## CsRb2TlCl4 in I4/mmm
r2SCAN+D3(BJ)-ATM results
remark: doubtful: the cell and its end members may not have kept one structure
energy of mixing from Rb3TlCl4 and Cs3TlCl4 in the I4/mmm structure: 5.590 meV/atom